Computed values

Within r2SCAN+SOC, electrons in Sn₂Sb₂Te₅ [P3̄m1] (remark: The undoped crystal's own electrons and holes change the coefficient by 10 μV/K or more up to 10¹⁸ per cm³ at 300 K, up to 10¹⁹ at 600 K and up to 10²⁰ at 900 K, and the second set's often at heavier doping and lower temperature too. Those values, of which some even have their sign reversed, hang on the gap, and on giving electrons and holes the same relaxation time. r2SCAN usually makes a gap too narrow. HSE06 gives these bands a gap of 0.15 eV) is found to have a peak thermoelectric power factor per relaxation time at 300 K for a thermopower magnitude of 100 μV/K or more of 3.1 ×10¹⁰ W/(m K² s).

Holes in AuAlS₂ [P6₃/mmc] was studied in r2SCAN+SOC, where its maximum PF/τ at 600 K equals 90 ×10¹⁰ W/(m K² s) and its maximum PF/τ at 900 K equals 130 ×10¹⁰ W/(m K² s).

Electrons in ZnS₂O₇ [P1̄] was studied in HSE06+SOC, where its maximum PF/τ at 300 K equals 3.1 ×10¹⁰ W/(m K² s), its maximum PF/τ at 600 K equals 8.5 ×10¹⁰ W/(m K² s) and its maximum PF/τ at 900 K equals 15 ×10¹⁰ W/(m K² s).

Within HSE06+SOC, electrons in Cd2SnSiP4 [I-4] is found to have a maximum PF/τ at 300 K of 11 ×10¹⁰ W/(m K² s), a maximum PF/τ at 600 K of 38 ×10¹⁰ W/(m K² s) and a maximum PF/τ at 900 K of 68 ×10¹⁰ W/(m K² s).

Electrons in CsMgH3 [R-3m] was studied in HSE06+SOC, where its maximum PF/τ at 300 K equals 2.5 ×10¹⁰ W/(m K² s), its maximum PF/τ at 600 K equals 7.0 ×10¹⁰ W/(m K² s) and its maximum PF/τ at 900 K equals 12 ×10¹⁰ W/(m K² s).

Holes in CaZnAs [C2/m] was studied in HSE06+SOC, where its maximum PF/τ at 300 K equals 6.1 ×10¹⁰ W/(m K² s), its maximum PF/τ at 600 K equals 18 ×10¹⁰ W/(m K² s) and its maximum PF/τ at 900 K equals 31 ×10¹⁰ W/(m K² s).

Electrons in monoclinic BaBiO₃ [C2/m] was studied in r2SCAN+SOC (remark: The undoped crystal's own electrons and holes change the coefficient by 10 μV/K or more up to 10¹⁸ per cm³ at 300 K, up to 10¹⁹ at 600 K and up to 10²⁰ at 900 K, and the second set's often at heavier doping and lower temperature too. Those values hang on the gap, and on giving electrons and holes the same relaxation time. r2SCAN usually makes a gap too narrow. HSE06 gives these bands a gap of 0.59 eV), where its peak thermoelectric power factor per relaxation time at 300 K for a thermopower magnitude of 100 μV/K or more equals 4.6 ×10¹⁰ W/(m K² s) and its peak thermoelectric power factor per relaxation time at 600 K for a thermopower magnitude of 100 μV/K or more equals 21 ×10¹⁰ W/(m K² s).

Electrons in Sr₂AuSb [Fm3̄m] was studied in r2SCAN+SOC (remark: The undoped crystal's own electrons and holes change the coefficient by 10 μV/K or more up to 10¹⁸ per cm³ at 600 K and up to 10¹⁹ at 900 K, and the second set's often at heavier doping and lower temperature too. Those values hang on the gap, and on giving electrons and holes the same relaxation time. r2SCAN usually makes a gap too narrow. HSE06 gives these bands a gap of 0.70 eV), where its peak thermoelectric power factor per relaxation time at 300 K for a thermopower magnitude of 100 μV/K or more equals 47 ×10¹⁰ W/(m K² s).

Within r2SCAN+SOC, holes in Ba₃Sc₂O₆ [I4/mmm] is found to have a maximum PF/τ at 300 K of 7.4 ×10¹⁰ W/(m K² s), a maximum PF/τ at 600 K of 21 ×10¹⁰ W/(m K² s) and a maximum PF/τ at 900 K of 34 ×10¹⁰ W/(m K² s).

Electrons in Au2B2SeS3 [C2] was studied in r2SCAN+SOC, where its maximum PF/τ at 300 K equals 13 ×10¹⁰ W/(m K² s), its maximum PF/τ at 600 K equals 41 ×10¹⁰ W/(m K² s) and its maximum PF/τ at 900 K equals 67 ×10¹⁰ W/(m K² s).

Within HSE06+SOC, holes in Ca₃TeSe₂ [P3̄m1] is found to have a maximum PF/τ at 300 K of 3.4 ×10¹⁰ W/(m K² s), a maximum PF/τ at 600 K of 7.9 ×10¹⁰ W/(m K² s) and a maximum PF/τ at 900 K of 13 ×10¹⁰ W/(m K² s).

Within r2SCAN+SOC, holes in CsTh₂(PO₄)₃ [C2/c] is found to have a maximum PF/τ at 300 K of 6.0 ×10¹⁰ W/(m K² s).

Within r2SCAN+SOC, electrons in Zn₃P₂S₈ [P4̄n2] is found to have a maximum PF/τ at 300 K of 5.5 ×10¹⁰ W/(m K² s), a maximum PF/τ at 600 K of 13 ×10¹⁰ W/(m K² s) and a maximum PF/τ at 900 K of 20 ×10¹⁰ W/(m K² s).

Within HSE06+SOC, holes in Cs2Te5 [Cmcm] is found to have a peak thermoelectric power factor per relaxation time at 300 K for a thermopower magnitude of 100 μV/K or more of 3.2 ×10¹⁰ W/(m K² s).

Within HSE06+SOC, electrons in MgZn₂BeO₄ [I4̄2m] is found to have a maximum PF/τ at 300 K of 2.4 ×10¹⁰ W/(m K² s), a maximum PF/τ at 600 K of 6.7 ×10¹⁰ W/(m K² s) and a maximum PF/τ at 900 K of 12 ×10¹⁰ W/(m K² s).

Within HSE06+SOC, holes in KAg₂SbS₄ [I4̄2m] is found to have a maximum PF/τ at 300 K of 7.2 ×10¹⁰ W/(m K² s), a maximum PF/τ at 600 K of 18 ×10¹⁰ W/(m K² s) and a maximum PF/τ at 900 K of 29 ×10¹⁰ W/(m K² s).

Within HSE06+SOC, electrons in BaZnTe₂O₇ [Ama2] is found to have a maximum PF/τ at 300 K of 12 ×10¹⁰ W/(m K² s), a maximum PF/τ at 600 K of 20 ×10¹⁰ W/(m K² s) and a maximum PF/τ at 900 K of 27 ×10¹⁰ W/(m K² s).

Within HSE06+SOC, holes in Mg3Cu2Zn2P4 [P-3m1] is found to have a maximum PF/τ at 300 K of 8.5 ×10¹⁰ W/(m K² s), a maximum PF/τ at 600 K of 17 ×10¹⁰ W/(m K² s) and a maximum PF/τ at 900 K of 22 ×10¹⁰ W/(m K² s).

Electrons in half-Heusler LiZnAs [F-43m] was studied in HSE06+SOC, where its maximum PF/τ at 300 K equals 8.4 ×10¹⁰ W/(m K² s), its maximum PF/τ at 600 K equals 24 ×10¹⁰ W/(m K² s) and its maximum PF/τ at 900 K equals 45 ×10¹⁰ W/(m K² s).

Within r2SCAN+SOC, holes in BeGeAsP [I212121] (remark: The undoped crystal's own electrons and holes change the coefficient by 10 μV/K or more up to 10¹⁸ per cm³ at 900 K, and the second set's often at heavier doping and lower temperature too. Those values hang on the gap, and on giving electrons and holes the same relaxation time. r2SCAN usually makes a gap too narrow. HSE06 gives these bands a gap of 1.32 eV) is found to have a peak thermoelectric power factor per relaxation time at 300 K for a thermopower magnitude of 100 μV/K or more of 8.6 ×10¹⁰ W/(m K² s) and a peak thermoelectric power factor per relaxation time at 600 K for a thermopower magnitude of 100 μV/K or more of 34 ×10¹⁰ W/(m K² s).

Holes in InSiSe₃ [P3̄1m] was studied in r2SCAN+SOC, where its maximum PF/τ at 300 K equals 18 ×10¹⁰ W/(m K² s), its maximum PF/τ at 600 K equals 42 ×10¹⁰ W/(m K² s) and its maximum PF/τ at 900 K equals 58 ×10¹⁰ W/(m K² s).

Holes in Al2SiO4F2 [Pnma] was studied in HSE06+SOC, where its maximum PF/τ at 300 K equals 8.1 ×10¹⁰ W/(m K² s), its maximum PF/τ at 600 K equals 18 ×10¹⁰ W/(m K² s) and its maximum PF/τ at 900 K equals 24 ×10¹⁰ W/(m K² s).

Within HSE06+SOC, holes in Ag2Ga2Te3Se [C2] is found to have a maximum PF/τ at 300 K of 5.3 ×10¹⁰ W/(m K² s), a maximum PF/τ at 600 K of 18 ×10¹⁰ W/(m K² s) and a maximum PF/τ at 900 K of 32 ×10¹⁰ W/(m K² s).

Electrons in SrMg2CrN4 [Pmn21] was studied in r2SCAN+SOC, where its maximum PF/τ at 300 K equals 18 ×10¹⁰ W/(m K² s), its maximum PF/τ at 600 K equals 31 ×10¹⁰ W/(m K² s) and its maximum PF/τ at 900 K equals 36 ×10¹⁰ W/(m K² s).